Bi2Cs2NaY (space group P-4m2) / r2SCAN+rVV10 / volume of the unit cell: 250.3 Å³ / number of formula units Z: 1
Br4FeKLi (space group I-4) / r2SCAN+U+rVV10 / volume of the unit cell: 445.9 Å³ / number of atoms in the cell: 14 / volume per atom: 31.85 Å³
HfMoN2 (space group P4/mmm) / MACE-MPA-0 (machine-learned potential) / volume of the unit cell (4 atoms): 44.42 Å³ / volume per atom: 11.11 Å³
Hg2CuTi-type CoGeMn2 / DFT (LDA) / volume of the unit cell: 174.3 Å³ / number of formula units Z: 4
Al3CuGa2O8 (space group Cm) / SevenNet-l3i5 (machine-learned potential) / volume of the unit cell (Z = 2): 310.6 Å³
rock-salt HfN (space group Fm-3m) / PBE+SOC / volume of the unit cell (Z = 4): 93.88 Å³ / volume per atom: 11.74 Å³
Ag4Co (space group P-1) / DFT (LDA) / volume of the unit cell: 75.17 Å³ / number of formula units Z: 1 / volume per atom: 15.03 Å³
Cl5CuLi4 (space group P2/m) / DFT-PBEsol / volume of the unit cell (20 atoms): 336.4 Å³
AlB4Sc (space group Pbam) / DFT-r2SCAN / volume of the unit cell: 224.2 Å³ / number of formula units Z: 4
AgCd5 (space group I4/mcm) / DFT-HSE06 / volume of the unit cell: 540.7 Å³ / number of formula units Z: 4
ordered Fr2Se0.5S2.5 (space group Cm) / DFT-r2SCAN / volume of the unit cell (20 atoms): 748.6 Å³
S7TeW3Zr (space group P3m1) / r2SCAN+D3(BJ) / volume of the unit cell: 237.4 Å³ / number of atoms in the cell: 12 / volume per atom: 19.78 Å³